Simulation summary

## Au₂AgSb (P4/mmm, no. 123)
DFT (LDA) results
volume of the unit cell (Z = 1): 74.26 Å³

## CrCuGa (P63/mmc)
DFT (r2SCAN) results
volume of the unit cell: 81.90 Å³
number of atoms in the cell: 6

## TaSe (R-3m)
DFT (r2SCAN) results
volume of the unit cell (hexagonal axes, Z = 6): 262.8 Å³

## Pb₃Hg₃S₄Se₂ (P3m1, no. 156)
DFT (r2SCAN) results
volume of the unit cell: 380.4 Å³
number of atoms in the cell: 12